DFT results

When WTiC$_{2}$ in #166 is calculated with PET-OMat-S (machine-learned potential), the cell volume V (hexagonal axes) is 123.9 Å³, the number of atoms in the cell is 12 and the volume per atom is 10.32 Å³.
When Al2GeSiO7 in Cm is calculated with DFT (PBE), the unit-cell volume is 237.2 Å³ and the number of atoms in the cell is 22.
When NaBa$_{2}$Cu$_{3}$S$_{5}$ in #12 is calculated with r2SCAN-L, the unit-cell volume (44 atoms) is 936.8 Å³ and the volume per atom is 21.29 Å³.
When Hg4CdO5 in C2 is calculated with HSE06+D3, the volume of the unit cell is 298.8 Å³ and the number of formula units Z is 2.
We ran PBE+D3(BJ) on AuGaBr$_{4}$ in #65 and found that its volume of the unit cell is 334.7 Å³ and its number of formula units Z is 2.
When BaCu$_{2}$SnSeS$_{3}$ in #40 is calculated with DFT (r2SCAN), the unit cell volume is 769.9 Å³ and the number of atoms in the cell is 32.
When Cu$_{3}$Ir$_{4}$Ge$_{2}$ in #164 is calculated with BLYP, the unit cell volume (9 atoms) is 130.4 Å³ and the volume per atom is 14.49 Å³.
We ran GFN1-xTB (tight binding) on Ga$_{2}$PAs in #156 and found that its unit cell volume is 92.69 Å³ and its number of atoms in the cell is 4.
When Zr$_{4}$TiN$_{5}$ in #87 is calculated with DFT (r2SCAN), the unit cell volume is 232.2 Å³ and the number of atoms in the cell is 20.
We ran DFT (PBEsol) on ScGaO$_{3}$ in #15 and found that its unit cell volume (40 atoms) is 467.5 Å³ and its volume per atom is 11.69 Å³.
We ran hybrid DFT (HSE06) on FeGa$_{2}$Si in #194 and found that its unit cell volume is 106.3 Å³, its number of atoms in the cell is 8 and its volume per atom is 13.29 Å³.
When In$_{5}$GaNAs$_{5}$ in #8 is calculated with PET-OMat-S (machine-learned potential), the conventional cell volume is 623.6 Å³ and the number of formula units Z is 2.